Calculated properties

When TiKRb2Cl6 (#71) is calculated with r2SCAN+U+rVV10 shifted to the HSE06 gap, the computed absorption threshold measured from the band-gap energy is 0.28 eV, the direct absorption onset at α = 10 μm⁻¹ is 5.02 eV, the linear absorption coefficient (direct transitions, 589 nm) is 0.00 per μm and the photovoltaic efficiency limit of a 0.5 μm film from direct optical transitions is 1.2 %. When C24H24I2S2Si2 (P-1) is calculated with r2SCAN+rVV10, the energy separation ΔE to the next valence band is 0.88 eV. We ran evGW@r2SCAN on ordered Ga0.5Al1.5NP (#6) and found that its computed smallest direct gap is 2.291 eV. When ZnSiSb2 (I-42d) is calculated with r2SCAN and r2SCAN+rVV10, the optical dielectric constant is 14.2, the ionic contribution to the dielectric constant is 0.72, the n is 3.77, the birefringence is 0.044, the normal-incidence reflectivity from ε_∞ is 0.337 and the electronic polarizability volume is 21.1 Å³ per formula unit. We ran r2SCAN and r2SCAN+rVV10 on magnesium telluride (MgTe) (#160) (remark: signs depend on the cell's orientation) and found that its electro-optical coefficient r33 is -0.93 pm/V, its electro-optical coefficient r51 is 0.63 pm/V, its electro-optical coefficient r13 is 0.61 pm/V and its electro-optical coefficient r22 is -0.36 pm/V. We ran r2SCAN+rVV10 with HSE06 band edges on a TlSe(110) (I4/mcm)/KAuO2(011) (Pmmm) heterostructure and found that its valence band lineup (film measured from the substrate) is 1.71 eV and its conduction band lineup (film measured from the substrate) is -0.66 eV. When yttrium oxyfluoride (YOF) (#14) is calculated with DFT-r2SCAN, the energy above the ground-state hull is 6 meV per atom, the energy of cohesion is 6.82 eV atom⁻¹ and the crystal density is 4.84 g/cm^3. In the lab, YOF (rhombohedral, R-3m) shows a density of 5.23 g/cm³ (powder, X-ray density, X-ray diffraction). We ran DFT-HSE06 on SnCoTeO6 (#163) and found that its optical dielectric constant is 3.86, its n is 1.96, its birefringence is 0.150, its normal-incidence reflectivity from ε_∞ is 0.106 and its electronic polarizability volume is 12.2 Å³ per formula unit. When a-S-Sb-Te (40 at.% Sb and 10 at.% Te, balance S) is calculated with r2SCAN+rVV10 (remark: a learned potential made the glass; its conductivities tend to be high), the Cahill-Pohl minimum thermal conductivity at room temperature is 0.30 W/m·K, the high-T Cahill-Watson-Pohl minimum thermal conductivity is 0.31 W/m·K, the v_L is 2.50 km/s and the transverse sound velocity v_t is 1.36 km/s. We ran r2SCAN+rVV10 on C16H17ClN4OS (#2) and found that its ΔE_f is -0.12 eV atom⁻¹. We ran r2SCAN+rVV10 with HSE06 band edges on a Ca2Nb2O7(110) (Fd-3m)/CuGaS2(110) (I-42d) heterostructure and found that its valence band lineup (film measured from the substrate) is -1.27 eV and its conduction band lineup (film measured from the substrate) is -0.523 eV. When a NbPd3(112) (I4/mmm)/Si2N2O(100) (Cmc2_1) stack is calculated with r2SCAN+rVV10 with HSE06 band edges (remark: this method failed a lab check: a barrier's change between two metals on one substrate), the Schottky barrier Φ_n is 4.07 eV and the Schottky barrier Φ_p is 2.59 eV.